compound & symmetry & functional & result \\
\hline
pyrophyllite dehydroxylate (Al₂Si₄O₁₁) & - & r2SCAN+D3(BJ) & volume of the unit cell (Z = 1) 217.5 Å³ \\
Sr5Cd & P4/mmm & r2SCAN+D3(BJ)-ATM & volume of the unit cell (Z = 1) 284.5 Å³; volume per atom 47.41 Å³ \\